First-principles data

[Boltzmann equation in r²SCAN+U] AlB2FeO6 in #148, temperature: 300 (remark: without scattering by spins): average κ_lat (r2SCAN+U, 300 K) = 21.0 W/(m·K), κ_lat along the lowest-conductivity axis (T = 300 K, BTE, r²SCAN+U) = 18.93 W/(m·K), lattice thermal conductivity anisotropy κ_max/κ_min at 300 K (r2SCAN+U, BTE) = 1.17